First-principles data

When monoclinic SrCu2F6 (C2/m) is calculated with r2SCAN and HSE06, the max. polar LO freq. is 553 cm-1.